DFT results

1. Ga3InP2As2 (Amm2, no. 38): LDA unit cell volume 354.0 Å³, number of formula units Z 2
2. TlMgCsF4 (I4mm, no. 107): GGA-PBEsol unit cell volume (14 atoms) 245.3 Å³, volume per atom 17.52 Å³
3. AgRu3 (Immm, no. 71): PET-MAD-S 1.6 (machine-learned potential) unit cell volume 119.0 Å³, number of atoms in the cell 8
4. Ga6PSb4As (C2, no. 5): HSE unit cell volume (24 atoms) 631.0 Å³
5. FeB-type HfSi (Pnma): LDA unit cell volume (8 atoms) 130.9 Å³, volume per atom 16.36 Å³
6. Ru7Mo (P-6m2, no. 187): MS2 unit cell volume 108.8 Å³, number of formula units Z 1
7. YF3 (P-3c1): r²SCAN unit cell volume (Z = 6) 275.5 Å³, volume per atom 11.48 Å³
8. Janus SnSSe: PET-OMat-S+D3(BJ) (machine-learned potential) unit cell volume 72.76 Å³, number of atoms in the cell 3
9. C2Cl4N3P (Cmcm, no. 63): HSE06+D3(BJ) unit cell volume (Z = 4) 780.5 Å³
10. hafnia (HfO2) (P4_2/nmc, no. 137): PW91 unit cell volume 67.76 Å³, number of formula units Z 2
11. RhYLaGe (Amm2, no. 38): mBEEF unit cell volume (8 atoms) 190.6 Å³
12. BiAuAsBr (R3m, no. 160): PET-OMAD-S+D3(BJ) (machine-learned potential) unit cell volume (hexagonal axes, 12 atoms) 346.5 Å³